Zr3TiSi4 (Cm) / DFT-PBEsol (remark: doubtful: it relaxed to a cell whose proportions differ from the given one's by over 8%) / longitudinal sound velocity vl (polycrystalline): 7.192 km/s / transverse elastic wave velocity in the polycrystal: 4.225 km/s / θD from elastic constants: 546.1 K
trigonal NiSe (No. 164) / rVV10 / ΔHf: -0.2 eV atom⁻¹ [experiment: NiSe (phase not stated): formation enthalpy = -74.9 kJ/mol (298 K)]
tetragonal AlIn4Mg3Sr2 (No. 115) / DFT-r2SCAN / bulk modulus B0: 41 GPa
monoclinic Ga2IrNi3 (No. 10) / DFT-r2SCAN / magnetic polarization J: 0.070 T / spin polarization at EF: -3 %